crystal	space group	functional	E_form [eV/atom]
Cs2AgPuBr6	P-3m1	r2SCAN+rVV10	-1.7